Calculations on Hf2TiPd4Sb4 in I-42m with r²SCAN yield an elastic stiffness C11 of 160 GPa, an elastic stiffness C12 of 94.9 GPa, an elastic stiffness C13 of 91.8 GPa, an elastic stiffness C33 of 166 GPa, an elastic stiffness C44 of 51.5 GPa and an elastic stiffness C66 of 58.5 GPa.